DFT results

LuThO3F (R-3m) was studied in r2SCAN meta-GGA, where its unit cell volume (hexagonal axes, Z = 6) equals 490.3 Å³.
AlInGa₂O₆ (Cm, monoclinic) was studied in DFT (PBE), where its unit cell volume equals 234.4 Å³ and its number of formula units Z equals 2.
Within r2SCAN+D3(BJ)-ATM, vacancy-ordered double perovskite Cs₂HfCl₆ is found to have a unit cell volume of 1117 Å³ and a number of formula units Z of 4.
TcOF₂ (I4/mcm, tetragonal) was studied in r2SCAN+rVV10, where its unit cell volume (Z = 4) equals 221.1 Å³.
VRu2Ga (Fm-3m) was studied in r2SCAN meta-GGA, where its unit cell volume equals 213.1 Å³ and its number of formula units Z equals 4.
GeBiGaS₄ (I-4m2, tetragonal) was studied in DFT (PBEsol), where its unit cell volume (14 atoms) equals 300.1 Å³.
Cu₂Pd₃Te₄ (P1, triclinic) was studied in r2SCAN+rVV10, where its unit cell volume (Z = 1) equals 199.1 Å³.
Sr₂ZrHfO₆ (Fm-3m, cubic) was studied in DFT (PBEsol), where its unit cell volume equals 558.6 Å³ and its number of formula units Z equals 4.